First-principles data

Q: What does MACE-MPA-0 (machine-learned potential) give for NbNiSn (F-43m)?
A: The conventional cell volume (Z = 4) is 214.8 Å³.

Q: What does r2SCAN+rVV10 give for Se2O (C2)?
A: The volume of the conventional unit cell (6 atoms) is 118.7 Å³.

Task: estimate the PET-OMat-S (machine-learned potential) result for Ag2HgGeTe4 (I-42m).
Answer: unit cell volume 533.0 Å³ and number of formula units Z 2

Task: estimate the PBEsol result for CoPt2Ni (P4/mmm).
Answer: cell volume V 51.49 Å³ and number of atoms in the cell 4

Q: What does r2SCANh give for strontium gallium sulfide (SrGa2S4) (Fddd)?
A: The unit-cell volume (224 atoms) is 5293 Å³ and the volume per atom is 23.63 Å³.

Task: estimate the r2SCAN result for Rh3Se8 (R-3).
Answer: unit-cell volume (hexagonal axes, Z = 3) 654.4 Å³

Task: estimate the r2SCAN result for BaGeTe2 (R-3m).
Answer: volume of the conventional unit cell (hexagonal axes) 421.7 Å³ and number of formula units Z 3

Q: What does r2SCAN give for Ca2ZnSn (Fm-3m)?
A: The volume of the unit cell (Z = 4) is 424.6 Å³.

Q: What does PBE+D3(BJ) give for NbSSe (P-6m2)?
A: The conventional cell volume is 119.5 Å³ and the number of atoms in the cell is 6.

Task: estimate the HSEsol result for lithium aluminum diselenide (LiAlSe2) (I-42d).
Answer: cell volume V (16 atoms) 364.8 Å³

Q: What does r2SCAN+rVV10 give for CaNi3ZnAl (P2/m)?
A: The unit cell volume is 87.52 Å³ and the number of atoms in the cell is 6.

Task: estimate the r2SCAN result for ThAlPt2 (Cmcm).
Answer: unit-cell volume (16 atoms) 325.4 Å³

Task: estimate the HSE12 result for Ru2Ni3Pt5Pd2 (Imm2) (remark: doubtful: the cells may be in different spin or electronic states, so their differences needn't come from the stated change).
Answer: conventional cell volume (Z = 2) 342.4 Å³

Task: estimate the PET-MAD-S 1.6 (machine-learned potential) result for bcc magnesium metal.
Answer: volume of the unit cell 44.98 Å³ and number of atoms in the cell 2

Task: estimate the SevenNet-l3i5+D3(BJ) (machine-learned potential) result for Te4SbAs3I4 (Cm).
Answer: unit cell volume (Z = 2) 782.8 Å³

Task: estimate the HSE06 result for octalithium silicate (Li8SiO6) (Cm).
Answer: volume of the unit cell 274.2 Å³, number of formula units Z 2 and volume per atom 9.140 Å³

Task: estimate the PBEsol result for In3CrNi2O6 (C2/m).
Answer: unit cell volume 292.1 Å³ and number of atoms in the cell 24

Q: What does MS-B86bl give for BaHOI (P63mc)?
A: The unit cell volume is 222.7 Å³ and the number of formula units Z is 2.

Task: estimate the r2SCAN+rVV10 result for CaTe2O2F10 (P-1).
Answer: unit-cell volume 214.5 Å³ and number of formula units Z 1

Q: What does PBEsol give for HfZrN2O (I4mm)?
A: The unit cell volume (10 atoms) is 173.1 Å³.

Q: What does PET-OMAD-S (machine-learned potential) give for tin monocarbide (SnC) (P63mc)?
A: The unit cell volume (12 atoms) is 191.3 Å³ and the volume per atom is 15.94 Å³.

Q: What does SevenNet-l3i5+D3(BJ) (machine-learned potential) give for HgZnSeTe (R3m)?
A: The cell volume V (hexagonal axes) is 692.5 Å³ and the number of formula units Z is 6.

Task: estimate the r2SCAN result for Mg4NiSb (Immm).
Answer: conventional cell volume (Z = 4) 499.0 Å³ and volume per atom 20.79 Å³

Q: What does PET-OMAD-S (machine-learned potential) give for In2Ga5PAs6 (R3m)?
A: The cell volume V (hexagonal axes, 42 atoms) is 1003 Å³ and the volume per atom is 23.88 Å³.